First-principles data

| Compound | Space group | System | Method | Result |
|---|---|---|---|---|
| Pd₃K₂S₄ | Fddd, orthorhombic | at 300 K | r2SCAN meta-GGA | phonon frequency below which 50% of the heat is carried for a grain size of 100 nm 87 cm⁻¹; phonon frequency below which 90% of the heat is carried for a grain size of 100 nm 163 cm⁻¹ |
| V₆LuS₈ | P2/m, monoclinic | He interstitial | r2SCAN meta-GGA | single-atom helium binding energy in the host -0.44 eV; lattice volume expansion due to a single helium interstitial 4.4 Å³; change in total magnetization of the cell upon insertion of one He atom 0.00 μB |